Simulation summary

| Formula | Symmetry | Theory | Result |
|---|---|---|---|
| RuCu₂Al | F4̄3m, No. 216 | vdW-DF-C09 | volume of the unit cell (16 atoms) 201.0 Å³; volume per atom 12.56 Å³ |
| 1T-tantalum(IV) telluride | P3̄m1, No. 164 | LDA | volume of the unit cell 75.81 Å³; number of formula units Z 1 |
| Zn₂Cd₂SeS₃ | P1, No. 1 | BLYP | volume of the unit cell 200.2 Å³; number of formula units Z 1; volume per atom 25.02 Å³ |
| cadmium(II) telluride | C2, No. 5 | bond-order (force field) | volume of the unit cell 363.6 Å³; number of atoms in the cell 12 |
| Cd₃ZnS₃Se | P3m1, No. 156 | Stillinger-Weber (force field) | volume of the unit cell 193.6 Å³; number of atoms in the cell 8 |
| TaAl | Cmmm, No. 65 | r²SCAN | volume of the unit cell (Z = 2) 66.20 Å³; volume per atom 16.55 Å³ |
| RuYF6 | R-3m | PBEsol | volume of the unit cell (hexagonal axes, 24 atoms) 275.5 Å³ |
| Ga₄Al₃P₄As₃ | Imm2, No. 44 | LDA | volume of the unit cell 584.1 Å³; number of atoms in the cell 28 |
| CeTcPO | P4/nmm | r²SCAN | volume of the unit cell (Z = 2) 131.3 Å³ |
| MgFe5O9 | P-1 | r²SCAN+U | volume of the unit cell 304.2 Å³; number of formula units Z 2 |
| Au₄ZrO₄ | C2, No. 5 | r²SCAN | volume of the unit cell 2202 Å³; number of atoms in the cell 144 |
| RbSnAs | P3m1, No. 156 | HSE06 | volume of the unit cell 101.8 Å³; number of formula units Z 1 |
| InGa₂Al₃As₆ | Pm, No. 6 | PBEsol | volume of the unit cell (12 atoms) 285.3 Å³; volume per atom 23.77 Å³ |
| Cs₂CaNb₆Cl₁₈ | R3̄, No. 148 | r²SCAN+rVV10 | volume of the unit cell (hexagonal axes) 1970 Å³; number of atoms in the cell 81 |
| Ni₂GeSi | P2₁/m, No. 11 | MACE-MPA-0 (machine-learned potential) | volume of the unit cell 103.1 Å³; number of formula units Z 2 |
| Hf₃InN | Pm3̄m, No. 221 | r²SCAN+rVV10 | volume of the unit cell (Z = 1) 87.45 Å³; volume per atom 17.49 Å³ |
| MgScSi₂ | P4/mmm, No. 123 | PBEsol | volume of the unit cell (4 atoms) 66.60 Å³; volume per atom 16.65 Å³ |
| Ca₅S₄Se | C2/m, No. 12 | PBEsol | volume of the unit cell 459.8 Å³; number of formula units Z 2 |
| Sn₃Hg₂PbS₆ | P3̄1m, No. 162 | r²SCAN+rVV10 | volume of the unit cell 285.4 Å³; number of atoms in the cell 12; volume per atom 23.78 Å³ |
| C3H6Se | P21/c | r²SCAN+D3(BJ) | volume of the unit cell 383.4 Å³; number of formula units Z 4 |
| NaAlS₂ | P3m1, No. 156 | SevenNet-l3i5 (machine-learned potential) | volume of the unit cell (Z = 1) 96.98 Å³ |
| L12 ScGa3 | Pm-3m | PBEsol | volume of the unit cell (Z = 1) 66.36 Å³; volume per atom 16.59 Å³ |
| SbNbS4 | P-6m2 | rev-vdW-DF2 | volume of the unit cell (Z = 1) 125.9 Å³ |
| CuGaSeTe | I2₁2₁2₁, No. 24 | HSE06 | volume of the unit cell (16 atoms) 397.9 Å³ |